First-principles data

crystal; symmetry; method; result
rhombohedral In5Ga2As2Sb5; R3m, no. 160; DFT-r2SCAN; volume of the conventional unit cell (hexagonal axes, 42 atoms) 1322 Å³
trigonal Co3Ni2Ru; P3m1, no. 156; MACE-MPA-0 (machine-learned potential); "unit cell volume 69.16 Å³; number of atoms in the cell 6; volume per atom 11.53 Å³"